First-principles data

Compound & Space group & Theory & Remark & Double layer's capacitance in RPBE [μF/cm²] & Potential of zero charge in RPBE [V] \\
\hline
Zn2InBi5 & Cm & RPBE & on (20−1) & 16.6 & -0.98 \\